Calculated properties

Crystal	Space group	Functional	Remark	Result
Y-Pd-Ag compound Y2PdAg	Fm-3m, cubic	DFT-PBEsol	-	conventional cell volume (Z = 4) 349.3 Å³; volume per atom 21.83 Å³
ZrWC2 (zirconium tungsten carbide)	P-6m2, hexagonal	DFT-PBEsol	-	conventional cell volume (Z = 1) 44.77 Å³; volume per atom 11.19 Å³
Mg2Rb2Br3I3	P-6m2, hexagonal	RPBE	-	conventional cell volume (10 atoms) 423.7 Å³
Sr2CaZr3N6 (strontium calcium zirconium nitride)	C2/m, monoclinic	PET-OMat-S (machine-learned potential)	-	conventional cell volume 343.9 Å³; number of atoms in the cell 24
Nb2WO8 (niobium tungsten oxide)	Pmmn, orthorhombic	r2SCAN+rVV10	-	conventional cell volume 305.6 Å³; number of atoms in the cell 22; volume per atom 13.89 Å³
SiIn	I-4m2, tetragonal	PW91	-	conventional cell volume (Z = 2) 88.51 Å³
MnInGaTe4 (manganese indium gallium telluride)	I-4, tetragonal	hybrid DFT (HSE06)	not the ground state	conventional cell volume 470.6 Å³; number of formula units Z 2; volume per atom 33.62 Å³
Tl2PdS2	Pbam	DFT (r2SCAN)	-	conventional cell volume (Z = 2) 240.0 Å³; volume per atom 24.00 Å³
MgNiF5 (magnesium nickel fluoride)	P-1, triclinic	r2SCAN+U	-	conventional cell volume 190.3 Å³; number of formula units Z 2
InGa2P2Sb	I-4m2	MACE-MPA-0 (machine-learned potential)	-	conventional cell volume 308.7 Å³; number of formula units Z 2; volume per atom 25.73 Å³
Sc-Pt-Al compound Sc3Pt2Al	Immm, orthorhombic	DFT (LDA)	-	conventional cell volume 216.3 Å³; number of formula units Z 2; volume per atom 18.02 Å³
RaGeO3	P63/mmc	DFT (r2SCAN)	-	conventional cell volume 148.7 Å³; number of formula units Z 2; volume per atom 14.87 Å³